Task: estimate the r2SCAN shifted to the HSE06 gap result for monoclinic Cs2F8Ru [C2/m, no. 12].
Answer: refractive index at 589 nm (along b) 1.53, refractive index at 589 nm (at 30° from a) 1.54 and refractive index at 589 nm (at 45° from c) 1.67

Task: estimate the r2SCAN shifted to the HSE06 gap result for rhombohedral F6MgPt [R-3, no. 148].
Answer: refractive index at 589 nm (across c) 1.64 and refractive index at 589 nm (along c) 1.66